First-principles data

With DFT (LDA), we obtain for NiCu (space group Pm-3m) a magnetic moment per formula unit of 0.00 μB.
Calculations on Fe4Rh3Pd (space group P4/mmm) with DFT-r2SCAN yield a total spin moment of 16.74 μB/formula unit.
Calculations on LiSc$_3$Sb$_2$Te$_2$ (space group R-3m) with DFT-r2SCAN yield a total magnetic moment per formula unit of 0.00 μB.
Calculations on CuNi$_5$Br$_{12}$ (space group C2/m) with r2SCAN+U+rVV10 yield a net magnetic moment of 1.00 μB per formula unit.
Calculations on RbPt$_2$In$_3$ (space group P4/nmm) with r2SCAN+rVV10 yield a total spin moment of 0.00 μB/formula unit.
With DFT-PBEsol, we obtain for Re$_4$RuAl$_3$ (space group P4/mmm) a total magnetic moment of 0.00 μB per formula unit.
With r2SCAN+rVV10, we obtain for Ba$_2$MgBr$_6$ (space group P-62m) a total magnetic moment of 0.00 μB/formula unit.
Calculations on BiMgZnInO$_6$ (space group R3) with DFT-r2SCAN yield a magnetic moment of 0.00 μB per formula unit.
With DFT-r2SCAN, we obtain for TlPbAs (space group P-3m1) a net magnetisation per formula unit of 0.00 μ_B.
With DFT-r2SCAN, we obtain for YGa$_2$ (space group I4$_1$/amd) a net magnetisation per formula unit of 0.00 μ_B.
With DFT-r2SCAN, we obtain for WMoO$_6$ (space group R3m) a magnetic moment per formula unit of 0.00 μB.
Calculations on ThIrAs (space group P2$_1$3) with DFT-r2SCAN yield a net moment of 0.00 μB/formula unit.
With DFT-r2SCAN, we obtain for Re$_2$SiP$_2$ (space group Pbcn) a total spin moment per formula unit of 0.00 μB.
With DFT-r2SCAN, we obtain for SrPt$_3$B$_2$ (space group P6/mmm) a total magnetic moment of 0.00 μB/formula unit.
With DFT-PBEsol, we obtain for TiMo$_3$CN$_3$ (space group P3m1) (remark: another spin order may be lower) a magnetic moment of 0.57 μB/formula unit.
With DFT (LDA), we obtain for pyrophanite (manganese(II) titanate) (space group R-3) (remark: not the ground state) a magnetic moment per formula unit of 5.0 μB.
With r2SCAN+U, we obtain for LiTl$_2$PuF$_6$ (space group Pmmn) a total spin moment of 5.0 μB/formula unit.
Calculations on NiRhBe6 (space group Fm-3m) with DFT-r2SCAN yield a net magnetisation per formula unit of 0.00 μ_B.
Calculations on iron(II) aluminate (FeAl$_2$O$_4$) (space group I4$_1$/amd) with DFT-r2SCAN yield a total magnetic moment of 0.00 μB per formula unit.
With r2SCANh, we obtain for GaTh$_3$N$_5$ (space group P4/ncc) a magnetic moment of 0.00 μB per formula unit.
With r2SCAN+U, we obtain for Ba$_2$YNiO$_6$ (space group Fm-3m) a total magnetic moment of 1.0 μB/formula unit.
With DFT-r2SCAN, we obtain for Si3As2O9 (space group I-43m) a total magnetic moment of 0.00 μB/formula unit.
Calculations on distrontium cerium oxide (Sr$_2$CeO$_4$) (space group Pbam) with DFT-r2SCAN yield a magnetic moment of 0.00 μB/formula unit.
Calculations on ScSbSe3 (space group Pnma) with r2SCAN+rVV10 yield a total magnetic moment of 0.00 μB per formula unit.